Simulation summary

- K4Ba3PaO8 in #12: r2SCAN meta-GGA magnetization M 0.06 μB/atom
- Y8PtCu2 in #12: r2SCAN meta-GGA magnetization M 0.06 μB/atom
- CoNiCu6 in #123: r2SCAN meta-GGA magnetization M 0.22 μB/atom
- Sc4IrAu in #123: DFT (PBEsol) (remark: doubtful) magnetization M 0.17 μB/atom
- AmP3O9 in #20: r2SCAN meta-GGA magnetization M 0.00 μB/atom
- Ti2WCr3 in #123: DFT (PBEsol) magnetization M 0.15 μB/atom
- NbNi4As2 in P42/mnm: r2SCAN meta-GGA magnetization M 0.00 μB/atom
- TiNi2Al3 in P4/mmm: r2SCAN meta-GGA magnetization M 0.00 μB/atom